Simulation summary

Crystal & Space group & Method & Conventional cell volume (Z = 4) [Å³] \\
\hline
Rb3RhH6 & Fm-3m & HSE06 hybrid DFT & 663.3 \\